Calculated properties

formula  symmetry  system  theory  remark  result  experimental value
GeO$_2$  No. 46  -  HSE06+BSE  -  lowest direct exciton binding energy 1.384 eV; excitation energy of the lowest-lying bright excitonic state 4.583 eV; n$_{BSE}$(589 nm) 1.625  GeO2 (quartz, P3121): refractive index = 1.735
Al$_2$BaS$_4$  No. 97  -  HSE06+BSE  -  lowest direct exciton binding energy 0.458 eV; excitation energy of the lowest-lying bright excitonic state 4.526 eV; n$_{BSE}$(589 nm) 2.216  -
CrFCl$_2$  No. 71  -  HSE06+BSE  -  lowest direct exciton binding energy 2.789 eV  -
ZnAgSO$_4$F  No. 15  -  G0W0+BSE  -  lowest direct exciton binding energy 1.321 eV; n$_{BSE}$(589 nm) 1.695  -
K3NbO4  I-42m  -  HSE06+BSE  -  lowest direct exciton binding energy 1.264 eV; excitation energy of the lowest-lying bright excitonic state 4.098 eV; n$_{BSE}$(589 nm) 1.677  -
MgBa$_2$H$_6$  No. 225  (111)-oriented surface, 4.6 Å film  HSE06+BSE  -  lowest direct exciton binding energy 1.509 eV; excitation energy of the lowest-lying bright excitonic state 2.744 eV  -
SnLa$_2$BaO$_6$  No. 146  +3% uniaxial strain along [0001]  HSE06+BSE  doubtful  lowest direct exciton binding energy 0.478 eV; n$_{BSE}$(589 nm) 2.067  -
AlSCl  No. 2  -  HSE06+BSE  -  lowest direct exciton binding energy 0.880 eV; excitation energy of the lowest-lying bright excitonic state 4.545 eV; n$_{BSE}$(589 nm) 2.008  -
AuRbO$_2$  No. 63  -  HSE06+BSE  -  lowest direct exciton binding energy 2.369 eV  -
RbK2LaCl6  R3  +4.5% uniaxial strain along [0001]  HSE06+BSE  doubtful  lowest direct exciton binding energy 2.383 eV; excitation energy of the lowest-lying bright excitonic state 5.065 eV; n$_{BSE}$(589 nm) 1.683  -
AuCsF$_6$  No. 148  -3% biaxial strain in the (10-10) plane, other dimensions held  HSE06+BSE  -  lowest direct exciton binding energy 4.224 eV  -
Mg$_2$PbCl$_6$  No. 162  +3.38% shear strain between [1-100] and [11-20]  HSE06+BSE  -  lowest direct exciton binding energy 0.868 eV; excitation energy of the lowest-lying bright excitonic state 4.388 eV; strong-absorption onset (α = 10 μm⁻¹) 4.202 eV; reflectance at 589 nm 12.90 %; refractive index at a wavelength of 589 nm 2.121  -